First-principles data

| Crystal | Space group | Functional | Remark | Result |
|---|---|---|---|---|
| Mg7Si4O14(OH)2 | C2 | GGA-PBEsol | - | unit cell volume 541.7 Å³; number of formula units Z 2; volume per atom 9.340 Å³ |
| Al2GaP2As | Imm2 | MS2 | - | conventional cell volume 255.9 Å³; number of formula units Z 2; volume per atom 21.32 Å³ |
| Ta2V3Ga | Cmcm | r²SCAN | - | unit cell volume 358.3 Å³; number of atoms in the cell 24; volume per atom 14.93 Å³ |
| Ba3MoOSe4 | Pnma | r²SCAN | - | volume of the conventional unit cell (Z = 4) 1065 Å³; volume per atom 29.58 Å³ |
| Co2N3 | P-3m1 | PET-OMat-S (machine-learned potential) | - | cell volume 43.27 Å³; number of formula units Z 1 |
| La3Sc5 | Cmmm | r²SCAN | - | unit cell volume (16 atoms) 463.4 Å³ |
| YSc2In2N5 | R-3m | PET-OMat-S (machine-learned potential) | - | unit cell volume (hexagonal axes, 30 atoms) 382.3 Å³ |
| NaPd2AlO6 | Cmcm | r2SCAN+rVV10 | - | conventional cell volume 501.2 Å³; number of formula units Z 4; volume per atom 12.53 Å³ |
| Tl2CuCrS4 | Fddd | r²SCAN | - | cell volume V (64 atoms) 1550 Å³ |
| CaYSeS | R3m | PET-MAD-S 1.6 (machine-learned potential) | - | unit cell volume (hexagonal axes, Z = 3) 280.6 Å³; volume per atom 23.38 Å³ |
| Eu3Rh4Si16 | I4/mmm | PBE+U | - | unit cell volume 829.8 Å³; number of formula units Z 2 |
| MgIn2Te4 | I-4 | HSE06+D3 | - | conventional cell volume (Z = 2) 466.2 Å³ |
| FeAlGe | I4mm | MS1 | - | cell volume 78.29 Å³; number of formula units Z 2; volume per atom 13.05 Å³ |
| Ta3MoCr8 | P3m1 | r²SCAN | - | cell volume (12 atoms) 162.0 Å³ |
| RuPdSi | P4/nmm | HSE | doubtful: it relaxed to a cell whose proportions differ from the given one's by over 8% | volume of the conventional unit cell 89.56 Å³; number of atoms in the cell 6 |
| C24H14N2O2Te2 | P21/c | rVV10 | - | unit-cell volume 940.1 Å³; number of atoms in the cell 88 |
| Ca2NCl | R-3m | LAK | - | unit cell volume (hexagonal axes, 12 atoms) 230.8 Å³; volume per atom 19.23 Å³ |
| Ge3Si8C | P3m1 | MACE-MPA-0 (machine-learned potential) | - | unit cell volume (Z = 1) 232.7 Å³ |
| Gd3YO6 | Ia-3 | r²SCAN | - | volume of the unit cell (80 atoms) 1243 Å³ |
| Ca2Pt3Ag | R-3m | PET-OMAD-S (machine-learned potential) | - | unit cell volume (hexagonal axes, 18 atoms) 338.1 Å³; volume per atom 18.78 Å³ |
| monoclinic AlNbO4 | C2/m | DFT-LDA | - | unit-cell volume 276.9 Å³; number of formula units Z 4 |
| MoNbTe4 | P-6m2 | rev-vdW-DF2 | - | unit cell volume 155.2 Å³; number of atoms in the cell 6; volume per atom 25.87 Å³ |
| LaScPd2Si2 | P-3m1 | r²SCAN | - | cell volume V 116.0 Å³; number of formula units Z 1 |
| NbCu4 | I4/m | HSE | - | volume of the conventional unit cell (10 atoms) 130.9 Å³ |